Computed values

When BaMn2O(PO4)2 in C2 is calculated with r2SCAN+U, the B/G ratio is 2.13, the longitudinal wave speed c_L is 5.15 km/s, the transverse sound velocity is 2.77 km/s, the Debye-averaged speed of sound is 3.09 km/s, the θ_D is 388 K and the κ_min is 1.1 W m-1 K-1. We ran r2SCAN meta-GGA on CuAlHfS4 in Imma and found that its B/G ratio is 2.17, its longitudinal wave speed c_L is 5.45 km/s, its transverse sound velocity is 2.91 km/s, its Debye-averaged speed of sound is 3.25 km/s, its θ_D is 364 K and its κ_min is 0.89 W m-1 K-1.